First-principles data

MGGAC run on 1T-VSe2 finished: magnetic moment = 1.06 μB per formula unit
r2SCAN+U run on ZrW4O12 (No. 139) finished: net moment = 0.00 μB/formula unit
PBEsol run on BaSrOsRhO6 (No. 146) (remark: another spin order may be lower) finished: total spin moment = 2.67 μB/formula unit
r2SCAN+D4 run on AgC4N3 (No. 2) finished: net moment = 0.00 μB/formula unit
r2SCAN+rVV10 run on Na2TiS3 (No. 12) finished: total spin moment per formula unit = 0.00 μB
r2SCAN+rVV10 run on K3AuSe2 (No. 167) finished: total spin moment per formula unit = 0.00 μB
r2SCAN run on Mn3ReAu4Ga8 (No. 42) (remark: another spin order may be lower) finished: total spin moment = 9.59 μB per formula unit
HSE06+D3(BJ) run on WRe2S5Te (P3m1) (remark: doubtful; another spin order may be lower) finished: net moment per formula unit = 0.93 μB
r2SCAN+rVV10 run on Dy2AuBi4 (No. 115) (remark: 4f moments left out) finished: magnetic moment = 0.00 μB per formula unit
r2SCAN+rVV10 run on RbNaS (No. 129) finished: magnetic moment = 0.00 μB per formula unit
r2SCAN run on BaPtN (No. 131) finished: magnetic moment = 0.00 μB per formula unit
r2SCAN run on SrCa2PuO6 (R3) finished: net magnetisation per formula unit = 2.0 Bohr magnetons